* NaMnP in P4/nmm: PBE site magnetic moment (max.) 3.07 μ_B, saturation magnetic polarisation Js 0.00 T, energy change from FM to the most stable non-FM ordering -142 meV per magnetic atom; vs experiment: ordered moment = 3.65 μB (PbFCl type, for Mn, extrapolated to 0 K)
* Rb2HgF4 in R3m: HSE06 calculated VBM–CBM gap 4.15 eV